DFT results

Crystal; Symmetry; Functional; Isochoric heat capacity (50 K) [J/(mol K)]; Isochoric heat capacity (100 K) [J/(mol K)]; Isochoric heat capacity (200 K) [J/(mol K)]; Isochoric heat capacity (298 K) [J/(mol K)]; Isochoric heat capacity (600 K) [J/(mol K)]; Isochoric heat capacity (1000 K) [J/(mol K)]
KSbO3; Fd-3m; r2SCAN; 15.5; 41.5; 77.5; 96.5; 116.0; 121.5
BaZn3(BO3)2F2; P-3; r2SCAN; 52; 125; 206; 249; 309; 332